DFT results

Within LDA, Sn2NTe (Pmm2) is found to have a volume of the unit cell of 87.13 Å³, a number of formula units Z of 1 and a volume per atom of 21.78 Å³.
Within r²SCAN, HoAgO2 (R-3m) is found to have a volume of the unit cell (hexagonal axes) of 194.3 Å³ and a number of formula units Z of 3.
Within LDA, Li2NbOsS6 (R3) is found to have a volume of the unit cell (hexagonal axes, Z = 3) of 503.0 Å³.
Hf3N4 (Fd-3m) was studied in PBEsol, where its volume of the unit cell (Z = 8) equals 725.2 Å³.
Within SevenNet-0 (machine-learned potential), F8Mn3Zn (P2/m) is found to have a volume of the unit cell (12 atoms) of 160.9 Å³.
Within r²SCANh, Al24In7P32Y (P-43m) is found to have a volume of the unit cell of 1393 Å³, a number of formula units Z of 1 and a volume per atom of 21.77 Å³.
CuTe2Tl (P-4m2) was studied in MACE-MPA-0 (machine-learned potential), where its volume of the unit cell (4 atoms) equals 130.0 Å³.
Within PBEsol, Cu2Mn3Zn3 (Immm) is found to have a volume of the unit cell (Z = 2) of 199.9 Å³.
CrMo14V (P4/mmm) was studied in r²SCAN, where its volume of the unit cell (16 atoms) equals 243.8 Å³.
NiAgCu2 (I-4m2) was studied in EAM (force field), where its volume of the unit cell (Z = 2) equals 106.5 Å³.
Within MACE-MPA-0+D3(BJ) (machine-learned potential), InS (R3m) is found to have a volume of the unit cell (hexagonal axes) of 323.6 Å³, a number of atoms in the cell of 12 and a volume per atom of 26.96 Å³.
Within r²SCAN, WAl (Cmmm) is found to have a volume of the unit cell of 60.76 Å³ and a number of atoms in the cell of 4.
Within r²SCAN, CsIS3 (R3m) is found to have a volume of the unit cell (hexagonal axes) of 503.6 Å³ and a number of atoms in the cell of 15.
Gd3Y13O24 (P1) was studied in r²SCAN, where its volume of the unit cell (40 atoms) equals 603.2 Å³.
Within MACE-MPA-0 (machine-learned potential), ordered Mg0.25Zn0.25Cd0.5O (Amm2) is found to have a volume of the unit cell of 244.2 Å³ and a number of atoms in the cell of 16.
NSc2TiZn (P4/mmm) was studied in PBEsol, where its volume of the unit cell (5 atoms) equals 76.67 Å³ and its volume per atom equals 15.33 Å³.
Ir5P2Y2 (P4/mmm) was studied in r²SCAN, where its volume of the unit cell (Z = 1) equals 145.1 Å³ and its volume per atom equals 16.12 Å³.
AuCs2F6Pb (Fm-3m) was studied in HSE06, where its volume of the unit cell equals 815.4 Å³ and its number of formula units Z equals 4.
Cd2SeTe (P3m1) was studied in MACE-MPA-0 (machine-learned potential), where its volume of the unit cell (4 atoms) equals 134.0 Å³.
Within LDA, N2TaV (P3m1) is found to have a volume of the unit cell of 45.54 Å³ and a number of formula units Z of 1.
CdNbPt2 (P4/mmm) was studied in BEEF-vdW, where its volume of the unit cell equals 69.30 Å³ and its number of formula units Z equals 1.
Within PBEsol, AlIn2O6Sc (C2/m) is found to have a volume of the unit cell of 220.6 Å³, a number of formula units Z of 2 and a volume per atom of 11.03 Å³.
MnNa6O5 (I4mm) was studied in PBE+U, where its volume of the unit cell (Z = 2) equals 305.5 Å³.
Within r²SCAN, C14 Laves phase KAu2 (P63/mmc) is found to have a volume of the unit cell (Z = 4) of 273.2 Å³.
Within r²SCAN, ScZn2Zr2 (Cmcm) is found to have a volume of the unit cell (20 atoms) of 389.0 Å³.
AlGeNa (P4/nmm) was studied in vdW-DF3-opt2, where its volume of the unit cell equals 127.0 Å³ and its number of atoms in the cell equals 6.
YAl3N4 (Cm) was studied in MACE-MPA-0 (machine-learned potential), where its volume of the unit cell equals 200.8 Å³ and its number of atoms in the cell equals 16.
Within PBEsol, Nb2RuZn (P4/mmm) is found to have a volume of the unit cell (Z = 1) of 62.54 Å³.
Within PBEsol, Al4NP3 (Amm2) is found to have a volume of the unit cell of 279.8 Å³ and a number of formula units Z of 2.
Within r²SCAN, LaNi3Ge3 (C2/m) is found to have a volume of the unit cell of 452.8 Å³ and a number of formula units Z of 4.
Fe3Rh12Ir (P4/mmm) was studied in r²SCAN, where its volume of the unit cell equals 217.3 Å³ and its number of atoms in the cell equals 16.
Within r²SCAN, AlCrRu2 (P4/mmm) is found to have a volume of the unit cell (4 atoms) of 52.88 Å³.